Calculated properties

r2SCAN+rVV10 predicts that WMoSe4 in No. 187 has a main component Vzz of the EFG tensor at W of -17.5 ×10²¹ V/m², an asymmetry parameter of the electric field gradient at W of 0.00, a main component Vzz of the EFG tensor at Mo of -7.11 ×10²¹ V/m², an asymmetry parameter of the electric field gradient at Mo of 0.00, a modulus of the molybdenum nuclear quadrupole coupling e²Qq/h of 3.78 MHz and a highest zero-field quadrupole resonance frequency of the Mo nuclei of 1.13 MHz. r2SCAN predicts that HfAl4C4 in No. 164 has a main component Vzz of the EFG tensor at Hf of 0.56 ×10²¹ V/m², an asymmetry parameter of the electric field gradient at Hf of 0.00, a modulus of the hafnium nuclear quadrupole coupling e²Qq/h of 46.0 MHz and a highest zero-field quadrupole resonance frequency of the Hf nuclei of 9.86 MHz. r2SCAN+rVV10 predicts that Cd2TeS in P-4m2 has a main component Vzz of the EFG tensor at Cd of -1.79 ×10²¹ V/m², an asymmetry parameter of the electric field gradient at Cd of 0.11, a main component Vzz of the EFG tensor at Te of 10.7 ×10²¹ V/m², an asymmetry parameter of the electric field gradient at Te of 0.00, a main component Vzz of the EFG tensor at S of -3.59 ×10²¹ V/m² and an asymmetry parameter of the electric field gradient at S of 0.00. r2SCAN predicts that Sc3Rh2In in No. 123 has a main component Vzz of the EFG tensor at Rh of 3.13 ×10²¹ V/m², an asymmetry parameter of the electric field gradient at Rh of 0.00, a main component Vzz of the EFG tensor at In of -8.41 ×10²¹ V/m², an asymmetry parameter of the electric field gradient at In of 0.00, a modulus of the indium nuclear quadrupole coupling e²Qq/h of 157 MHz and a highest zero-field quadrupole resonance frequency of the In nuclei of 26.2 MHz. r2SCAN+U predicts that BaVMo2O8 in No. 164 has a main component Vzz of the EFG tensor at Ba of -19.2 ×10²¹ V/m², an asymmetry parameter of the electric field gradient at Ba of 0.00, a modulus of the barium nuclear quadrupole coupling e²Qq/h of 110 MHz, a highest zero-field quadrupole resonance frequency of the Ba nuclei of 54.8 MHz, a main component Vzz of the EFG tensor at V of -0.60 ×10²¹ V/m² and an asymmetry parameter of the electric field gradient at V of 0.00. r2SCAN+rVV10 predicts that C7H10NO5P in No. 2 has a main component Vzz of the EFG tensor at P of 3.93 ×10²¹ V/m², an asymmetry parameter of the electric field gradient at P of 0.21, a main component Vzz of the EFG tensor at N of 3.17 ×10²¹ V/m², an asymmetry parameter of the electric field gradient at N of 0.24, a modulus of the nitrogen nuclear quadrupole coupling e²Qq/h of 1.57 MHz and a highest zero-field quadrupole resonance frequency of the N nuclei of 1.27 MHz. r2SCAN predicts that BaB6 in No. 221 has a main component Vzz of the EFG tensor at Ba of 0.00 ×10²¹ V/m², a main component Vzz of the EFG tensor at B of -0.91 ×10²¹ V/m², an asymmetry parameter of the electric field gradient at B of 0.00, a modulus of the boron nuclear quadrupole coupling e²Qq/h of 0.894 MHz and a highest zero-field quadrupole resonance frequency of the B nuclei of 0.447 MHz. r2SCAN+U+rVV10 gives TlAgFeBr4 in No. 82 a main component Vzz of the EFG tensor at Tl of 6.46 ×10²¹ V/m², an asymmetry parameter of the electric field gradient at Tl of 0.00, a main component Vzz of the EFG tensor at Ag of 5.21 ×10²¹ V/m², an asymmetry parameter of the electric field gradient at Ag of 0.00, a main component Vzz of the EFG tensor at Fe of 28.6 ×10²¹ V/m² and an asymmetry parameter of the electric field gradient at Fe of 0.00. r2SCAN+U gives MgV6O14(OH)2·2H2O in P1 a main component Vzz of the EFG tensor at Mg of -1.50 ×10²¹ V/m², an asymmetry parameter of the electric field gradient at Mg of 0.82, a modulus of the magnesium nuclear quadrupole coupling e²Qq/h of 7.22 MHz and a highest zero-field quadrupole resonance frequency of the Mg nuclei of 1.97 MHz. r2SCAN predicts that Mn3C in No. 63 has a main component Vzz of the EFG tensor at C of -1.03 ×10²¹ V/m² and an asymmetry parameter of the electric field gradient at C of 0.57. r2SCAN+rVV10 gives La6Ge2Sb3Te in No. 12 a main component Vzz of the EFG tensor at Ge of 1.46 ×10²¹ V/m², an asymmetry parameter of the electric field gradient at Ge of 0.99, a modulus of the germanium nuclear quadrupole coupling e²Qq/h of 6.91 MHz, a highest zero-field quadrupole resonance frequency of the Ge nuclei of 1.05 MHz, a main component Vzz of the EFG tensor at Te of -1.29 ×10²¹ V/m² and an asymmetry parameter of the electric field gradient at Te of 0.69. r2SCAN predicts that Ra2MgUO6 in No. 225 has a main component Vzz of the EFG tensor at Ra of 0.00 ×10²¹ V/m², a main component Vzz of the EFG tensor at Mg of 0.00 ×10²¹ V/m², a main component Vzz of the EFG tensor at U of 0.00 ×10²¹ V/m², a main component Vzz of the EFG tensor at O of 1.28 ×10²¹ V/m², an asymmetry parameter of the electric field gradient at O of 0.00 and a modulus of the oxygen nuclear quadrupole coupling e²Qq/h of 0.794 MHz. r2SCAN+rVV10 gives C11H14N2OS in P-1 a main component Vzz of the EFG tensor at O of -15.3 ×10²¹ V/m², an asymmetry parameter of the electric field gradient at O of 0.09, a modulus of the oxygen nuclear quadrupole coupling e²Qq/h of 9.49 MHz, a highest zero-field quadrupole resonance frequency of the O nuclei of 2.84 MHz, a main component Vzz of the EFG tensor at S of 20.5 ×10²¹ V/m² and an asymmetry parameter of the electric field gradient at S of 0.66. r2SCAN gives Sr2Mg(BO3)2 in No. 166 a main component Vzz of the EFG tensor at O of -5.94 ×10²¹ V/m², an asymmetry parameter of the electric field gradient at O of 0.67, a modulus of the oxygen nuclear quadrupole coupling e²Qq/h of 3.68 MHz and a highest zero-field quadrupole resonance frequency of the O nuclei of 1.03 MHz. r2SCAN+rVV10 gives VSbS3 in No. 62 a main component Vzz of the EFG tensor at V of 2.06 ×10²¹ V/m², an asymmetry parameter of the electric field gradient at V of 0.35, a modulus of the vanadium nuclear quadrupole coupling e²Qq/h of 2.59 MHz, a highest zero-field quadrupole resonance frequency of the V nuclei of 0.549 MHz, a main component Vzz of the EFG tensor at Sb of -24.0 ×10²¹ V/m² and an asymmetry parameter of the electric field gradient at Sb of 0.26. r2SCAN gives Ni2AuGe4 in No. 166 a main component Vzz of the EFG tensor at Ni of 0.64 ×10²¹ V/m², an asymmetry parameter of the electric field gradient at Ni of 0.00, a modulus of the nickel nuclear quadrupole coupling e²Qq/h of 2.50 MHz and a highest zero-field quadrupole resonance frequency of the Ni nuclei of 1.25 MHz. r2SCAN gives La2Cu4AgGe3 in No. 115 a main component Vzz of the EFG tensor at La of 3.89 ×10²¹ V/m², an asymmetry parameter of the electric field gradient at La of 0.89, a modulus of the lanthanum nuclear quadrupole coupling e²Qq/h of 19.4 MHz, a highest zero-field quadrupole resonance frequency of the La nuclei of 3.79 MHz, a main component Vzz of the EFG tensor at Ag of 11.4 ×10²¹ V/m² and an asymmetry parameter of the electric field gradient at Ag of 0.00. r2SCAN gives SrPdAl in No. 62 a main component Vzz of the EFG tensor at Sr of 2.86 ×10²¹ V/m², an asymmetry parameter of the electric field gradient at Sr of 0.16, a modulus of the strontium nuclear quadrupole coupling e²Qq/h of 21.1 MHz, a highest zero-field quadrupole resonance frequency of the Sr nuclei of 3.51 MHz, a main component Vzz of the EFG tensor at Pd of 7.77 ×10²¹ V/m² and an asymmetry parameter of the electric field gradient at Pd of 0.44. r2SCAN+rVV10 gives NaPbLaCl6 in P-31c a main component Vzz of the EFG tensor at Na of 0.026 ×10²¹ V/m², an asymmetry parameter of the electric field gradient at Na of 0.00, a modulus of the sodium nuclear quadrupole coupling e²Qq/h of 0.064 MHz, a highest zero-field quadrupole resonance frequency of the Na nuclei of 0.032 MHz, a main component Vzz of the EFG tensor at Pb of 2.75 ×10²¹ V/m² and an asymmetry parameter of the electric field gradient at Pb of 0.00. r2SCAN+rVV10 predicts that TaBS in No. 166 has a main component Vzz of the EFG tensor at Ta of -10.4 ×10²¹ V/m², an asymmetry parameter of the electric field gradient at Ta of 0.00, a modulus of the tantalum nuclear quadrupole coupling e²Qq/h of 795 MHz, a highest zero-field quadrupole resonance frequency of the Ta nuclei of 170 MHz, a main component Vzz of the EFG tensor at B of -0.38 ×10²¹ V/m² and an asymmetry parameter of the electric field gradient at B of 0.00. r2SCAN predicts that Ti3NiIr2GaAl2 in No. 38 has a main component Vzz of the EFG tensor at Ni of 1.31 ×10²¹ V/m², an asymmetry parameter of the electric field gradient at Ni of 0.61, a modulus of the nickel nuclear quadrupole coupling e²Qq/h of 5.13 MHz, a highest zero-field quadrupole resonance frequency of the Ni nuclei of 2.72 MHz, a main component Vzz of the EFG tensor at Ga of 5.38 ×10²¹ V/m² and an asymmetry parameter of the electric field gradient at Ga of 0.14. r2SCAN+U predicts that BiCr(PO4)2 in No. 164 has a main component Vzz of the EFG tensor at Bi of -25.5 ×10²¹ V/m², an asymmetry parameter of the electric field gradient at Bi of 0.00, a modulus of the bismuth nuclear quadrupole coupling e²Qq/h of 260 MHz, a highest zero-field quadrupole resonance frequency of the Bi nuclei of 43.4 MHz, a main component Vzz of the EFG tensor at Cr of -0.87 ×10²¹ V/m² and an asymmetry parameter of the electric field gradient at Cr of 0.02. r2SCAN+rVV10 predicts that K2Sm2USe6 in No. 12 has a main component Vzz of the EFG tensor at K of -1.14 ×10²¹ V/m², an asymmetry parameter of the electric field gradient at K of 0.08, a modulus of the potassium nuclear quadrupole coupling e²Qq/h of 1.67 MHz and a highest zero-field quadrupole resonance frequency of the K nuclei of 0.835 MHz. r2SCAN gives MnInTiS3 in No. 63 a main component Vzz of the EFG tensor at Mn of -6.52 ×10²¹ V/m², an asymmetry parameter of the electric field gradient at Mn of 0.17, a modulus of the manganese nuclear quadrupole coupling e²Qq/h of 52.0 MHz, a highest zero-field quadrupole resonance frequency of the Mn nuclei of 15.5 MHz, a main component Vzz of the EFG tensor at In of -4.39 ×10²¹ V/m² and an asymmetry parameter of the electric field gradient at In of 0.21. r2SCAN predicts that Rb2CaBe2S4 in No. 12 has a main component Vzz of the EFG tensor at Rb of -3.99 ×10²¹ V/m², an asymmetry parameter of the electric field gradient at Rb of 0.07, a modulus of the rubidium nuclear quadrupole coupling e²Qq/h of 12.9 MHz, a highest zero-field quadrupole resonance frequency of the Rb nuclei of 6.44 MHz, a main component Vzz of the EFG tensor at Ca of 4.13 ×10²¹ V/m² and an asymmetry parameter of the electric field gradient at Ca of 0.21. r2SCAN predicts that CuMnSn2Se5 in Cmc21 has a main component Vzz of the EFG tensor at Cu of 0.69 ×10²¹ V/m², an asymmetry parameter of the electric field gradient at Cu of 0.84, a modulus of the copper nuclear quadrupole coupling e²Qq/h of 3.66 MHz, a highest zero-field quadrupole resonance frequency of the Cu nuclei of 2.03 MHz, a main component Vzz of the EFG tensor at Mn of 1.54 ×10²¹ V/m² and an asymmetry parameter of the electric field gradient at Mn of 0.86. r2SCAN gives Pd3AuB in No. 221 a main component Vzz of the EFG tensor at Pd of 2.34 ×10²¹ V/m², an asymmetry parameter of the electric field gradient at Pd of 0.00, a modulus of the palladium nuclear quadrupole coupling e²Qq/h of 37.3 MHz, a highest zero-field quadrupole resonance frequency of the Pd nuclei of 11.2 MHz, a main component Vzz of the EFG tensor at Au of 0.00 ×10²¹ V/m² and a main component Vzz of the EFG tensor at B of 0.00 ×10²¹ V/m². r2SCAN gives NaCd(BF4)F2 in No. 5 a main component Vzz of the EFG tensor at B of 0.29 ×10²¹ V/m², an asymmetry parameter of the electric field gradient at B of 0.73, a modulus of the boron nuclear quadrupole coupling e²Qq/h of 0.287 MHz and a highest zero-field quadrupole resonance frequency of the B nuclei of 0.156 MHz. r2SCAN gives Sr2CaRhO6 in No. 14 a main component Vzz of the EFG tensor at Sr of -4.16 ×10²¹ V/m², an asymmetry parameter of the electric field gradient at Sr of 0.29, a modulus of the strontium nuclear quadrupole coupling e²Qq/h of 30.7 MHz, a highest zero-field quadrupole resonance frequency of the Sr nuclei of 5.08 MHz, a main component Vzz of the EFG tensor at Ca of -0.36 ×10²¹ V/m² and an asymmetry parameter of the electric field gradient at Ca of 0.63. r2SCAN+rVV10 predicts that Ba4BiI3 in P2/c has a main component Vzz of the EFG tensor at Bi of -4.89 ×10²¹ V/m², an asymmetry parameter of the electric field gradient at Bi of 0.49, a modulus of the bismuth nuclear quadrupole coupling e²Qq/h of 49.9 MHz and a highest zero-field quadrupole resonance frequency of the Bi nuclei of 8.15 MHz. r2SCAN predicts that KLiSiAs2 in No. 12 has a main component Vzz of the EFG tensor at K of 1.07 ×10²¹ V/m², an asymmetry parameter of the electric field gradient at K of 0.88, a modulus of the potassium nuclear quadrupole coupling e²Qq/h of 1.55 MHz, a highest zero-field quadrupole resonance frequency of the K nuclei of 0.872 MHz, a main component Vzz of the EFG tensor at Li of -0.086 ×10²¹ V/m² and an asymmetry parameter of the electric field gradient at Li of 0.21. r2SCAN predicts that TlUTeO6 in No. 74 has a main component Vzz of the EFG tensor at Tl of -9.51 ×10²¹ V/m², an asymmetry parameter of the electric field gradient at Tl of 0.39, a main component Vzz of the EFG tensor at Te of 13.7 ×10²¹ V/m² and an asymmetry parameter of the electric field gradient at Te of 0.17.